anisotropic Eliashberg theory in r²SCAN gives LiNiPdSb [P4/nmm] an anisotropic Eliashberg Tc (r2SCAN) of 1.5 K.